## orthorhombic Sr2WO5 [Pnma, No. 62], p-type conduction
HSE06 with spin–orbit coupling results
highest power factor over relaxation time (300 K): 11 ×10¹⁰ W/(m K² s)
highest power factor over relaxation time (600 K): 14 ×10¹⁰ W/(m K² s)
highest power factor over relaxation time (900 K): 14 ×10¹⁰ W/(m K² s)